At the hybrid DFT (HSE06) level, a neutral vacant Ti site (site 4 of 4) in Ti7CN6 [No. 12] (supercell size: 42 atoms) shows a near-Fermi-level density of states (DOS, window half-width ≈ 0.4 eV) of 0.257 states/eV per atom.
At the DFT (r2SCAN) level, Zr3VSb2As2 [No. 187] shows a near-Fermi-level density of states (DOS, window half-width ≈ 0.4 eV) of 0.505 states/eV per atom, a spin polarisation of the electronic states near the Fermi level of 17.62 % and a largest local magnetic moment (spin contribution) of 1.971 Bohr magnetons.
At the OFR2 level, S on the Se site in La2PtSe [No. 166] (1/7 substitution) shows a near-Fermi-level density of states (DOS, window half-width ≈ 0.4 eV) of 0.749 states/eV per atom.
According to DFT (r2SCAN), HfZr2Pd4As4 [No. 1] has a near-Fermi-level density of states (DOS, window half-width ≈ 0.4 eV) of 0.204 states/eV per atom.
At the DFT-PBEsol level, triiron boride [No. 62] (+1% (010) biaxial strain) shows a near-Fermi-level density of states (DOS, window half-width ≈ 0.4 eV) of 1.000 states/eV per atom, a spin polarisation of the electronic states near the Fermi level of 6.25 %, a largest local magnetic moment (spin contribution) of 2.106 Bohr magnetons, a total energy per atom referenced to zero strain of 2.215 meV atom⁻¹ and a mean biaxial stress (tension positive) of 3.254 GPa.
At the DFT-PBEsol level, Ba2Pt5Ga4 [No. 69] shows a near-Fermi-level density of states (DOS, window half-width ≈ 0.4 eV) of 0.374 states/eV per atom.
At the DFT (r2SCAN) level, VSiC2 [No. 156] (+1% strain applied along the [11-20] axis) shows a near-Fermi-level density of states (DOS, window half-width ≈ 0.4 eV) of 0.360 states/eV per atom, a total energy per atom referenced to zero strain of 1.147 meV atom⁻¹ and a tension-positive uniaxial stress of 3.309 GPa.
At the AM05 level, HfNb3Co8Ru4 [No. 221] shows a near-Fermi-level density of states (DOS, window half-width ≈ 0.4 eV) of 1.514 states/eV per atom, a spin polarisation of the electronic states near the Fermi level of -47.13 % and a largest local magnetic moment (spin contribution) of 1.162 Bohr magnetons.
According to hybrid DFT (HSE06), Co on the Ni site in Y3NiAl3 [No. 2] (1/4 substitution) has a near-Fermi-level density of states (DOS, window half-width ≈ 0.4 eV) of 0.601 states/eV per atom.
At the DFT (r2SCAN) level, neutral antisite Cu on the Ni sublattice in Ni2Cu13 [No. 2] (supercell size: 30 atoms) shows a near-Fermi-level density of states (DOS, window half-width ≈ 0.4 eV) of 0.363 states/eV per atom.
According to DFT-PBEsol, Zr3Al2 [No. 136] has a near-Fermi-level density of states (DOS, window half-width ≈ 0.4 eV) of 1.032 states/eV per atom.
According to r2SCAN+SOC, Sc4Ag4AlIn3 [No. 44] has a near-Fermi-level density of states (DOS, window half-width ≈ 0.4 eV) of 0.645 states/eV per atom and a formation energy referenced to the P-6m2 phases of ScAgIn and ScAgAl of 2.858 meV atom⁻¹.
At the DFT (r2SCAN) level, Al7PN2Sb4 [No. 160] shows a near-Fermi-level density of states (DOS, window half-width ≈ 0.4 eV) of 0.104 states/eV per atom.
At the DFT (r2SCAN) level, BaSb4O6 [No. 123] shows a near-Fermi-level density of states (DOS, window half-width ≈ 0.4 eV) of 0.125 states/eV per atom.
According to r2SCAN+D3(BJ), a neutral vacant Cu site (site 1 of 2) in CaMg6Cu6 [No. 12] (supercell size: 26 atoms) has a near-Fermi-level density of states (DOS, window half-width ≈ 0.4 eV) of 0.392 states/eV per atom.
According to hybrid DFT (HSE06), Ge substituting for C in Nb2GaC MAX phase [P63/mmc] (1 in 8) has a near-Fermi-level density of states (DOS, window half-width ≈ 0.4 eV) of 0.359 states/eV per atom.
At the DFT-PBEsol level, Cr on the Nb site in A15 triniobium aluminide [No. 223] (1/24 substitution) shows a near-Fermi-level density of states (DOS, window half-width ≈ 0.4 eV) of 1.234 states/eV per atom, a spin polarisation of the electronic states near the Fermi level of -2.11 %, a total magnetization of the cell of 1.784 Bohr magnetons and a largest local magnetic moment (spin contribution) of 1.083 Bohr magnetons.
At the DFT (r2SCAN) level, Rh3Ni5 [No. 65] shows a near-Fermi-level density of states (DOS, window half-width ≈ 0.4 eV) of 1.137 states/eV per atom, a spin polarisation of the electronic states near the Fermi level of -50.96 % and a largest local magnetic moment (spin contribution) of 0.939 Bohr magnetons.
According to DFT-PBEsol, a neutral Sc vacancy in LaSc2Ga2 [I4/mmm] (25-atom cell) has a near-Fermi-level density of states (DOS, window half-width ≈ 0.4 eV) of 1.070 states/eV per atom.
At the hybrid DFT (HSE06) level, Y2ZrN3 [No. 12] shows a near-Fermi-level density of states (DOS, window half-width ≈ 0.4 eV) of 0.156 states/eV per atom.
At the HSE12 level, MoFeGa [No. 189] shows a near-Fermi-level density of states (DOS, window half-width ≈ 0.4 eV) of 0.306 states/eV per atom.
According to r2SCAN+rVV10, CrB-type vanadium monoboride has a near-Fermi-level density of states (DOS, window half-width ≈ 0.4 eV) of 0.302 states/eV per atom.
According to MS1, Ca3Ir2Ga [No. 167] has a near-Fermi-level density of states (DOS, window half-width ≈ 0.4 eV) of 0.493 states/eV per atom.
At the DFT-PBEsol level, Na3Pt10Si5 [No. 155] shows a near-Fermi-level density of states (DOS, window half-width ≈ 0.4 eV) of 0.355 states/eV per atom.